{"formula": "Hg2Al3InSe8", "sg": "C2", "xc": "PW91", "conventional cell volume (28 atoms) [Å³]": 774.5}
{"formula": "tetragonal C2HfTa", "sg": "P4/mmm", "xc": "TPSS", "conventional cell volume (4 atoms) [Å³]": 47.03}
{"formula": "tetragonal CuGePZr", "sg": "P4/nmm", "xc": "r2SCAN meta-GGA", "cell volume V [Å³]": 125.6, "number of atoms in the cell": 8}
{"formula": "SrAg2Au3", "sg": "Cmmm", "xc": "DFT (PBEsol)", "cell volume V (12 atoms) [Å³]": 251.6}